DFT results

CuPt6Zn10 in P-31m, #162 by DFT (r2SCAN) -> bare conduction-electron plasma energy Ep 5.60 eV, lowest principal unscreened plasma frequency 5.43 eV, lowest bulk plasmon energy 13.45 eV, Q_LSP (−ε′/ε″) at 633 nm 1.4, total solar absorptance of an opaque surface 25 %, T_lum (film thickness 10 nm) 36 %